Calculated properties

crystal, space group, system, functional, remark, result
MgCoGe, P4/nmm, -, DFT-PBEsol, -, volume 15.1 Å³/atom
B1 Ba2 F1 N2, #62, "silicon-on-boron substitution (Si_B), under the most favorable growth conditions for the defect", r2SCAN with HSE06 band edges, -, formation energy with Fermi level at valence band top (charge 0) 2.58 eV; formation energy with Fermi level at valence band top (charge -1) 4.54 eV; formation energy with Fermi level at valence band top (charge -2) 8.06 eV; formation energy with Fermi level at valence band top (charge -3) 11.84 eV
Ir1 Ru1 Te4, #14, -, DFT (r2SCAN), -, energy of formation -0.32 eV/atom
distrontium cuprate (Sr2CuO3), #71, +2% [001] uniaxial strain, hybrid DFT (HSE06), -, "density of states within about 0.2 eV of the Fermi level 0.091 states/eV per atom; energy relative to the unstrained cell 2.724 meV/atom; uniaxial stress, positive in tension 2.948 GPa"
wurtzite ZnO, P63mc, +0.8% biaxial strain in the (10-10) plane, DFT (LDA), -, "energy relative to the unstrained cell 0.836 meV/atom; mean in-plane stress, positive in tension 1.618 GPa"
Bi1 Se6 Y3, #11, "yttrium-site vacancy (V_Y), Wyckoff position 2e (0.34, 0.25, 0.92), at the chemical potential limit most favorable to the defect", r2SCAN+rVV10 with HSE06 band edges, further charges may be stable, formation energy with Fermi level at valence band top (charge +3) 0.49 eV; formation energy with Fermi level at valence band top (charge +1) 1.28 eV; formation energy with Fermi level at valence band top (charge 0) 2.69 eV; formation energy with Fermi level at valence band top (charge -1) 2.81 eV; formation energy with Fermi level at valence band top (charge -3) 4.05 eV
Br2 Cl2 Cr1 Cs2, #64, -, hybrid DFT (HSE06), -, calculated band gap 3.19 eV
As1 Bi1 Ca2 O6, #36, temperature: 600 K, DFT (r2SCAN), -, median speed (heat carriers along the worst direction) 1.7 km/s; median lifetime (heat carriers along the worst direction) 2.2 ps
glassy lanthanum titanium yttrium oxide (La0.71Ti0.15Y0.14O1.575), -, -, r2SCAN+rVV10, a learned potential made the glass, density 5.788 g/cm³; Young's modulus 88.000 GPa; mean coordination of the cations 6.264; mean bond length 2.374 Å; formation energy -3.673 eV/atom
Ga2 La5 Ni1, #55, "(010) surface plane, top layer La, then LaNi", DFT (r2SCAN), -, work function 2.85 eV
Fe1 Li2 O7 P2, #15, -, r2SCAN+U shifted to the HSE06 gap, -, refractive index at long wavelengths 1.57; electronic permittivity 2.47; refractive index at 589 nm 1.59; birefringence at long wavelengths 0.007; birefringence at 589 nm 0.007; Abbe number 60
amorphous Ge8S83Se9, -, -, r2SCAN+rVV10, a learned potential made the glass, electronic dielectric constant 4.81; static dielectric constant 5.42